DFT results

At the DFT-r2SCAN level, rock-salt LiBr in Fm-3m shows an electron Fröhlich parameter α_e of 2.63, a binding energy of the electron polaron of 113 meV, a conduction-band polaron mass of 0.62 m_0 and a mean energy of the longitudinal polar phonons of 41 meV.
According to DFT-r2SCAN, ZnInAlS4 in I-4 has an electron Fröhlich parameter α_e of 0.763, a binding energy of the electron polaron of 29 meV, a conduction-band polaron mass of 0.30 m_0 and a mean energy of the longitudinal polar phonons of 38 meV.
According to DFT-r2SCAN, hexagonal Tb(OH)3 in P63/m has an electron Fröhlich parameter α_e of 2.92, a binding energy of the electron polaron of 184 meV, a conduction-band polaron mass of 1.1 m_0, a Fröhlich coupling constant α for holes of 4.31, a hole-polaron binding energy E_b of 275 meV and a mean energy of the longitudinal polar phonons of 61 meV.
At the DFT-r2SCAN level, LaNb3O9 in C2 shows an electron Fröhlich parameter α_e of 2.33, a binding energy of the electron polaron of 198 meV, a conduction-band polaron mass of 1.4 m_0 and a mean energy of the longitudinal polar phonons of 82 meV.
At the DFT-r2SCAN level, Cu2BeSnS4 in I-42m shows an electron Fröhlich parameter α_e of 0.184, a binding energy of the electron polaron of 7.6 meV, a conduction-band polaron mass of 0.18 m_0, a Fröhlich coupling constant α for holes of 0.354, a hole-polaron binding energy E_b of 15 meV and a polaron mass for holes of 0.72 m_0.
According to DFT-r2SCAN, RbIO4 in I41/a has an electron Fröhlich parameter α_e of 4.20, a binding energy of the electron polaron of 121 meV, a conduction-band polaron mass of 2.0 m_0 and a mean energy of the longitudinal polar phonons of 27 meV.
At the DFT-r2SCAN level, Er2HfS5 in Pnma shows an electron Fröhlich parameter α_e of 1.17, a binding energy of the electron polaron of 42 meV, a conduction-band polaron mass of 0.87 m_0, a Fröhlich coupling constant α for holes of 1.06, a hole-polaron binding energy E_b of 38 meV and a polaron mass for holes of 0.69 m_0.
According to DFT-r2SCAN, Pb3Zn3(TeO6)(PO4)2 in P321 has an electron Fröhlich parameter α_e of 3.30, a binding energy of the electron polaron of 127 meV, a conduction-band polaron mass of 1.0 m_0, a Fröhlich coupling constant α for holes of 8.28 and a mean energy of the longitudinal polar phonons of 37 meV.
According to DFT-r2SCAN, svyatoslavite (CaAl2Si2O8) has an electron Fröhlich parameter α_e of 2.53, a binding energy of the electron polaron of 176 meV, a conduction-band polaron mass of 0.85 m_0, a Fröhlich coupling constant α for holes of 8.21 and a mean energy of the longitudinal polar phonons of 67 meV.
According to DFT-r2SCAN, Y4N2S3 in C2/m has an electron Fröhlich parameter α_e of 2.16, a binding energy of the electron polaron of 114 meV, a conduction-band polaron mass of 1.9 m_0, a Fröhlich coupling constant α for holes of 1.59, a hole-polaron binding energy E_b of 84 meV and a polaron mass for holes of 1.1 m_0.
At the DFT-r2SCAN level, Zn2NBr in Pna21 shows an electron Fröhlich parameter α_e of 2.08, a binding energy of the electron polaron of 42 meV, a conduction-band polaron mass of 0.35 m_0, a Fröhlich coupling constant α for holes of 5.79 and a mean energy of the longitudinal polar phonons of 20 meV.
According to DFT-r2SCAN, Lu2Si2O7 in P43212 has an electron Fröhlich parameter α_e of 2.01, a binding energy of the electron polaron of 143 meV, a conduction-band polaron mass of 0.71 m_0 and a mean energy of the longitudinal polar phonons of 69 meV.
According to DFT-r2SCAN, Na2PtC2 in P-3m1 has an electron Fröhlich parameter α_e of 0.490, a binding energy of the electron polaron of 12 meV, a conduction-band polaron mass of 0.17 m_0, a Fröhlich coupling constant α for holes of 1.28, a hole-polaron binding energy E_b of 34 meV and a polaron mass for holes of 0.78 m_0.
At the DFT-r2SCAN level, BaY2Si3O10 in P21/m shows an electron Fröhlich parameter α_e of 2.65, a binding energy of the electron polaron of 153 meV, a conduction-band polaron mass of 0.81 m_0 and a mean energy of the longitudinal polar phonons of 56 meV.
According to DFT-r2SCAN, Li3SbS3 in Pna21 has an electron Fröhlich parameter α_e of 1.73, a binding energy of the electron polaron of 70 meV, a Fröhlich coupling constant α for holes of 2.76 and a hole-polaron binding energy E_b of 111 meV.
At the DFT-r2SCAN level, LiScS2 in R-3m shows an electron Fröhlich parameter α_e of 1.52, a binding energy of the electron polaron of 77 meV, a conduction-band polaron mass of 0.83 m_0 and a mean energy of the longitudinal polar phonons of 50 meV.